Q: What does r²SCAN+D4 give for Ge4Sb2Te7 [R-3m, No. 166]?
A: The shear modulus μ is 27 GPa and the modulus of elasticity in tension is 66 GPa.

Task: estimate the r2SCAN result for AuGeTe [Pca21, No. 29].
Answer: shear modulus μ 25.1 GPa, modulus of elasticity in tension 67.9 GPa, Poisson's ratio 0.35, D_calc 9.33 g/cm3, modulus of hydrostatic compression 76.1 GPa and universal anisotropic index 0.18

Task: estimate the r2SCAN result for K3Cu2F9 [R-3c, No. 167].
Answer: shear modulus μ 13 GPa and modulus of elasticity in tension 33 GPa

Q: What does r2SCAN give for Mg2AgGa2 [P4/mbm, No. 127]?
A: The shear modulus μ is 27.0 GPa, the modulus of elasticity in tension is 71.2 GPa, the Poisson's ratio is 0.32, the D_calc is 5.23 g/cm3, the modulus of hydrostatic compression is 64.3 GPa and the universal anisotropic index is 0.66.

Task: estimate the r²SCAN+rVV10 result for ordered Mg0.5Cd0.5Te [Pm, No. 6].
Answer: shear modulus μ 9.8 GPa, modulus of elasticity in tension 25.8 GPa, Poisson's ratio 0.32, D_calc 4.76 g/cm3, modulus of hydrostatic compression 22.7 GPa and universal anisotropic index 0.88

Q: What does r2SCAN give for CaNi4B [P6/mmm]?
A: The shear modulus μ is 66 GPa and the modulus of elasticity in tension is 174 GPa.

Q: What does r2SCAN give for Rb2Ba4Sn7Sb2O24 [P-1, No. 2]?
A: The shear modulus μ is 31.6 GPa and the modulus of elasticity in tension is 84.3 GPa.

Task: estimate the r2SCAN result for NiCd [Fd-3m, No. 227].
Answer: shear modulus μ 41 GPa and modulus of elasticity in tension 110 GPa